## TiCo2Pt [P4/mmm]
r2SCAN results
computed band gap: 0.00 eV

## SnV2O6 [P-31m]
r2SCAN+DMFT at 600 K results
relative change in resistivity for a tenfold reduction in the assumed scattering rate: 29 %
electronic thermal conductivity κ_e in the paramagnetic state at 600 K from DMFT: 2.7 W/mK

## InF3 [Pm-3m], holes
HSE06 + spin-orbit coupling results
thermopower at 900 K for a doping level of 1e+18 cm⁻³: 821 μV K⁻¹
thermopower at 900 K for a doping level of 1e+19 cm⁻³: 623 μV K⁻¹
thermopower at 900 K for a doping level of 1e+20 cm⁻³: 425 μV K⁻¹
thermopower at 900 K for a doping level of 1e+21 cm⁻³: 234 μV K⁻¹

## Hf2InC MAX phase
vdW-DF3-opt2 results
E_form: -0.75 eV/atom

## ZnInON [Pca21]
r2SCAN's bands fitted to HSE06's (with spin-orbit coupling) results
bandgap of the input band structure (HSE06 with SOC): 1.37 eV

## half-Heusler TaCoSn [F-43m]
r2SCAN results
remark: signs depend on the cell's orientation
ionic part of the EO coefficient r41: -0.91 pm/V

## ordered Ba0.8Sr0.2Zn [P4/mmm]
r2SCAN results
Ba-5d N(E_F) per eV per Ba atom: 0.89
Sr-4d N(E_F) per eV per Sr atom: 0.82
Zn-3d N(E_F) per eV per Zn atom: 0.005

## Ba2TiNbO6 [Fm-3m]
vdW-DF3-opt1 results
remark: doubtful
density of electronic states g(E) within roughly 0.4 eV on either side of the Fermi level: 0.200 states/eV per atom

## Hf2B3 [Cmcm]
the Boltzmann equation for a metal (on r2SCAN's electron-phonon coupling, with PBEsol's spin-orbit correction) results
electron MFP at 300 K (r²SCAN, incl. SOC correction if any): 12.7 nm
phonon-limited electrical resistivity at 300 K: 14.96 uOhm cm
r2SCAN resistivity of a square wire of width 8 nm at 300 K, including any spin-orbit correction: 20.9 uOhm cm
Drude relaxation time at 300 K (r2SCAN, with any spin-orbit correction): 18.4 fs
ρ_max/ρ_min over directions (r2SCAN, SOC-corrected where applicable): 1.65
phonon-limited resistivity at 300 K along the most conductive direction (r2SCAN, with any spin-orbit correction): 11.19 uOhm cm

## RhIrAl2 [P4/mmm]
r2SCAN results
bulk modulus B_0: 234 GPa

## Mn4(PO4)3 [Cc]
r2SCAN+U results
relative change in magnetic moment per unit volumetric strain, (dM/M)/(dV/V): 0.05
B: 101 GPa

## BiMnS2Br [C2/m], at a temperature of 300 K
r2SCAN results
median mean free path of heat-carrying phonons: 14 nm
median heat-carrier speed: 1.7 km/s
τ_median of heat-conducting phonons: 8.1 ps

## amorphous Al0.69Si0.31O1.66
r2SCAN+rVV10 results
remark: a learned potential made the glass
vibrational specific heat (harmonic, T = 500 K): 1.00 J/g·K
vibrational specific heat (harmonic, T = 600 K): 1.06 J/g·K

## C10H7ClN4 [P-1]
r2SCAN+rVV10 results
ΔE_hull: 320 meV/atom
cohesive energy E_c: 5.13 eV/atom
density ρ: 1.64 g cm⁻³

## rock-salt KCl [Fm-3m]
r2SCAN results
E_form: -2.23 eV/atom
experiment: formation enthalpy -437 kJ/mol (298 K)

## La4InGe2 [I-42d]
r2SCAN results
shear modulus of elasticity: 16.9 GPa
Young's modulus of elasticity: 45.4 GPa
transverse contraction ratio: 0.34
density ρ: 6.28 g cm⁻³
B: 47.2 GPa
elastic anisotropy index Aᵁ: 2.7